According to r2SCAN, Nb3Mn3Ge2Si (space group P-62m) has a per-atom electron population of the occupied Nb(4d) states of 4.5, a band center ε_4d − E_F of occupied Nb states of -2.41 eV, a per-atom electron population of the occupied Mn(3d) states of 5.7, a band center ε_3d − E_F of occupied Mn states of -2.62 eV, a per-atom electron population of the occupied Ge(4s) states of 1.3 and a band center ε_4s − E_F of occupied Ge states of -9.72 eV.
At the r2SCAN level, RhCu3Al6 (space group Pnnm) shows a per-atom electron population of the occupied Rh(4d) states of 8.6, a band center ε_4d − E_F of occupied Rh states of -3.62 eV, a per-atom electron population of the occupied Cu(3d) states of 9.7, a band center ε_3d − E_F of occupied Cu states of -4.06 eV, a per-atom electron population of the occupied Al(3p) states of 2.3 and a band center ε_3p − E_F of occupied Al states of -4.12 eV.
At the r2SCAN level, DyPdPb (space group P-62m) shows a per-atom electron population of the occupied Dy(5d) states of 2.0, a band center ε_5d − E_F of occupied Dy states of -2.48 eV, a per-atom electron population of the occupied Pd(4d) states of 9.3, a band center ε_4d − E_F of occupied Pd states of -3.49 eV, a per-atom electron population of the occupied Pb(6s) states of 1.5 and a band center ε_6s − E_F of occupied Pb states of -9.23 eV.
At the r2SCAN level, NaLiPbO3 (space group C2/m) shows a per-atom electron population of the occupied Pb(6s) states of 0.9, a lead 6s band centre (filled states only, valence band top at zero) of -6.35 eV, a per-atom electron population of the occupied Pb(6p) states of 0.9, a lead 6p band centre (filled states only, valence band top at zero) of -2.80 eV, a per-atom electron population of the occupied O(2p) states of 5.0 and an oxygen 2p band centre (filled states only, valence band top at zero) of -1.34 eV.
At the r2SCAN+rVV10 level, NbP2S6 (space group P1) shows a per-atom electron population of the occupied Nb(4d) states of 3.8, a niobium 4d band centre (filled states only, valence band top at zero) of -3.36 eV, a per-atom electron population of the occupied P(3p) states of 2.9, a per-atom electron population of the occupied S(3p) states of 4.4 and a sulfur 3p band centre (filled states only, valence band top at zero) of -3.36 eV.
At the r2SCAN level, VNi6Sn (space group P4/mmm) shows a per-atom electron population of the occupied Sn(5p) states of 3.1 and a band center ε_5p − E_F of occupied Sn states of -4.79 eV.
At the r2SCAN+rVV10 level, AuSb3S (space group P2_1/m) shows a per-atom electron population of the occupied S(3p) states of 4.5 and a band center ε_3p − E_F of occupied S states of -4.14 eV.
According to r2SCAN, AgBC4N4 (space group P-43m) has a per-atom electron population of the occupied Ag(4d) states of 9.8, a silver 4d band centre (filled states only, valence band top at zero) of -0.69 eV, a per-atom electron population of the occupied B(2p) states of 2.3, a boron 2p band centre (filled states only, valence band top at zero) of -6.71 eV, a per-atom electron population of the occupied C(2p) states of 2.5 and a carbon 2p band centre (filled states only, valence band top at zero) of -4.07 eV.
At the r2SCAN level, MgPd2Bi (space group Fm-3m) shows a per-atom electron population of the occupied Pd(4d) states of 9.5, a band center ε_4d − E_F of occupied Pd states of -3.04 eV, a per-atom electron population of the occupied Bi(6s) states of 1.8, a band center ε_6s − E_F of occupied Bi states of -11.28 eV, a per-atom electron population of the occupied Bi(6p) states of 3.6 and a band center ε_6p − E_F of occupied Bi states of -3.94 eV.
According to r2SCAN+rVV10, As2Te3O11 (space group P-1) has a per-atom electron population of the occupied Te(5p) states of 1.8, a tellurium 5p band centre (filled states only, valence band top at zero) of -4.48 eV, a per-atom electron population of the occupied O(2p) states of 5.0 and an oxygen 2p band centre (filled states only, valence band top at zero) of -2.87 eV.
At the r2SCAN+rVV10 level, Tl4SeIF (space group P2_1/m) shows a per-atom electron population of the occupied I(5p) states of 5.2, an iodine 5p band centre (filled states only, valence band top at zero) of -2.29 eV, a per-atom electron population of the occupied F(2p) states of 5.6 and a fluorine 2p band centre (filled states only, valence band top at zero) of -4.90 eV.
According to r2SCAN, Sc11Pd4Ag9 (space group Cmmm) has a per-atom electron population of the occupied Sc(3d) states of 1.8, a band center ε_3d − E_F of occupied Sc states of -1.90 eV, a per-atom electron population of the occupied Pd(4d) states of 9.3, a band center ε_4d − E_F of occupied Pd states of -3.76 eV, a per-atom electron population of the occupied Ag(4d) states of 9.7 and a band center ε_4d − E_F of occupied Ag states of -5.22 eV.
At the r2SCAN+rVV10 level, ReI3 (space group P2_1/m) shows a per-atom electron population of the occupied Re(5d) states of 5.6, a rhenium 5d band centre (filled states only, valence band top at zero) of -3.06 eV, a per-atom electron population of the occupied I(5p) states of 5.1 and an iodine 5p band centre (filled states only, valence band top at zero) of -2.29 eV.
According to r2SCAN+rVV10, CsLiPbCl6 (space group P312) has a per-atom electron population of the occupied Cs(5p) states of 6.0, a cesium 5p band centre (filled states only, valence band top at zero) of -5.67 eV, a per-atom electron population of the occupied Pb(6s) states of 1.3, a lead 6s band centre (filled states only, valence band top at zero) of -7.45 eV, a per-atom electron population of the occupied Pb(6p) states of 1.6 and a per-atom electron population of the occupied Cl(3p) states of 5.5.
According to r2SCAN, Ti3CrIr2 (space group Cmmm) has a per-atom electron population of the occupied Ti(3d) states of 2.8, a band center ε_3d − E_F of occupied Ti states of -2.57 eV, a per-atom electron population of the occupied Cr(3d) states of 5.3, a band center ε_3d − E_F of occupied Cr states of -1.35 eV, a per-atom electron population of the occupied Ir(5d) states of 7.9 and a band center ε_5d − E_F of occupied Ir states of -3.96 eV.
According to r2SCAN, SrMgB12 (space group P4/mmm) has a per-atom electron population of the occupied B(2p) states of 2.6 and a boron 2p band centre (filled states only, valence band top at zero) of -4.61 eV.
According to r2SCAN+rVV10, RbTlAl2Cl8 (space group R-3) has a per-atom electron population of the occupied Cl(3p) states of 5.5 and a chlorine 3p band centre (filled states only, valence band top at zero) of -1.55 eV.
According to r2SCAN+rVV10, Tl2BiSbTe4 (space group P2/m) has a per-atom electron population of the occupied Tl(6s) states of 1.9, a thallium 6s band centre (filled states only, valence band top at zero) of -5.26 eV, a per-atom electron population of the occupied Tl(6p) states of 1.2, a per-atom electron population of the occupied Bi(6s) states of 2.0, a bismuth 6s band centre (filled states only, valence band top at zero) of -11.06 eV and a per-atom electron population of the occupied Bi(6p) states of 2.6.
According to r2SCAN, CaCu2Al2 (space group I4/mmm) has a per-atom electron population of the occupied Cu(3d) states of 9.7, a band center ε_3d − E_F of occupied Cu states of -3.49 eV, a per-atom electron population of the occupied Al(3p) states of 2.7 and a band center ε_3p − E_F of occupied Al states of -2.58 eV.
According to r2SCAN, Sc2Hf2Ag (space group I4/mmm) has a per-atom electron population of the occupied Sc(3d) states of 1.8, a band center ε_3d − E_F of occupied Sc states of -1.22 eV, a per-atom electron population of the occupied Hf(5d) states of 3.1, a band center ε_5d − E_F of occupied Hf states of -1.43 eV, a per-atom electron population of the occupied Ag(4d) states of 9.8 and a band center ε_4d − E_F of occupied Ag states of -5.31 eV.
At the r2SCAN+rVV10 level, BaCuAgSb2 (space group I-4m2) shows a per-atom electron population of the occupied Sb(5s) states of 1.7, a band center ε_5s − E_F of occupied Sb states of -9.99 eV, a per-atom electron population of the occupied Sb(5p) states of 4.1 and a band center ε_5p − E_F of occupied Sb states of -3.36 eV.
At the r2SCAN level, Ta6W5Ga (space group Immm) shows a per-atom electron population of the occupied Ta(5d) states of 4.0, a band center ε_5d − E_F of occupied Ta states of -2.25 eV, a per-atom electron population of the occupied W(5d) states of 5.0, a band center ε_5d − E_F of occupied W states of -2.10 eV, a per-atom electron population of the occupied Ga(4s) states of 1.1 and a band center ε_4s − E_F of occupied Ga states of -7.41 eV.
At the r2SCAN level, Cu2FeSnS4 (space group P-42m) shows a per-atom electron population of the occupied Cu(3d) states of 9.7, a band center ε_3d − E_F of occupied Cu states of -2.24 eV, a per-atom electron population of the occupied Fe(3d) states of 6.4, a band center ε_3d − E_F of occupied Fe states of -3.27 eV, a per-atom electron population of the occupied Sn(5s) states of 1.3 and a band center ε_5s − E_F of occupied Sn states of -8.96 eV.
At the r2SCAN+rVV10 level, Rb3PbPu3S8 (space group R-3m) shows a per-atom electron population of the occupied Pu(5f) states of 5.1, a band center ε_5f − E_F of occupied Pu states of -1.59 eV, a per-atom electron population of the occupied S(3p) states of 4.6 and a band center ε_3p − E_F of occupied S states of -2.54 eV.